DFT-PBEsol predicts that tetragonal Rh₂PdAuNi₄Ge₄ (#107) ((001) biaxial strain, ε = -0.8%) (remark: without LO-TO splitting) has a highest Γ-point phonon frequency of 322 cm⁻¹.
PET-OMat-S (machine-learned potential) predicts that tetragonal ScPdSn₂ (#129) (remark: without LO-TO splitting) has a highest Γ-point phonon frequency of 189 cm⁻¹.
PET-OMat-S (machine-learned potential) predicts that rhombohedral Mg₂Hg₅Te₇ (#160) (remark: without LO-TO splitting) has a highest Γ-point phonon frequency of 256 cm⁻¹.
r2SCAN+U+rVV10 predicts that cubic perovskite thallium manganese chloride (remark: has imaginary modes; without LO-TO splitting) has a highest Γ-point phonon frequency of 271 cm⁻¹.
DFT-r2SCAN gives RbRhO2 (R-3m) (remark: without LO-TO splitting) a highest Γ-point phonon frequency of 497 cm⁻¹.
DFT-PBEsol predicts that monoclinic In₃P₂As (#12) (remark: without LO-TO splitting) has a highest Γ-point phonon frequency of 439 cm⁻¹.
MACE-MPA-0+D3(BJ) (machine-learned potential) predicts that rhombohedral PbZn₃Te₄ (#160) (fixed HgZn₃Te₄ cell) (remark: without LO-TO splitting) has a highest Γ-point phonon frequency of 203 cm⁻¹.
DFT-r2SCAN predicts that cubic Y₁₀Mn₁₃C₁₈ (#217) (remark: without LO-TO splitting) has a highest Γ-point phonon frequency of 1190 cm⁻¹.
DFT-r2SCAN gives orthorhombic SrPdCd₂ (#63) (remark: without LO-TO splitting) a highest Γ-point phonon frequency of 144 cm⁻¹.
DFT-HSE06 predicts that tetragonal Co₃Ga₂Al (#123) (remark: without LO-TO splitting) has a highest Γ-point phonon frequency of 395 cm⁻¹.
DFT (LDA) gives tetragonal Co₄Pt₅Cu (#123) (remark: without LO-TO splitting) a highest Γ-point phonon frequency of 275 cm⁻¹.
DFT-r2SCAN predicts that rhombohedral Na₈Si₇O₁₈ (#166) (remark: has imaginary modes; without LO-TO splitting) has a highest Γ-point phonon frequency of 1122 cm⁻¹.
optB86b-vdW gives cubic LiRh₂Al (#225) (remark: without LO-TO splitting) a highest Γ-point phonon frequency of 461 cm⁻¹.
DFT-PBEsol gives WNi3Cu2 (P4/mmm) (remark: without LO-TO splitting) a highest Γ-point phonon frequency of 282 cm⁻¹.
PET-OMat-S (machine-learned potential) gives monoclinic NbFe₂Co₈ (#12) (remark: without LO-TO splitting) a highest Γ-point phonon frequency of 266 cm⁻¹.
EAM (force field) predicts that cubic Au₇Pb (#225) (remark: without LO-TO splitting) has a highest Γ-point phonon frequency of 143 cm⁻¹.
DFT-r2SCAN predicts that orthorhombic Ta₃Rh₅ (#65) ((001) biaxial strain, ε = +1.6%) (remark: without LO-TO splitting) has a highest Γ-point phonon frequency of 206 cm⁻¹.
r2SCAN+U predicts that trigonal Mg₂Ni₂Ta₂O₉ (#165) (remark: without LO-TO splitting) has a highest Γ-point phonon frequency of 811 cm⁻¹.
SevenNet-l3i5 (machine-learned potential) gives orthorhombic LaSrPdAg (#38) (remark: without LO-TO splitting) a highest Γ-point phonon frequency of 140 cm⁻¹.
DFT-r2SCAN gives monoclinic SbP₃O₉ (#9) (remark: without LO-TO splitting) a highest Γ-point phonon frequency of 1313 cm⁻¹.
Stillinger-Weber (force field) predicts that tetragonal Zn₃SSe₂ (#119) (remark: without LO-TO splitting) has a highest Γ-point phonon frequency of 436 cm⁻¹.
DFT-r2SCAN gives Ba2NbN3 (C2/c) (remark: without LO-TO splitting) a highest Γ-point phonon frequency of 896 cm⁻¹.
DFT-HSE06 predicts that monoclinic Lu₂Ti₂O₇ (lutetium titanate) (#12) (under uniaxial strain of +3% in the [001] direction, other dimensions fixed) (remark: without LO-TO splitting) has a highest Γ-point phonon frequency of 842 cm⁻¹.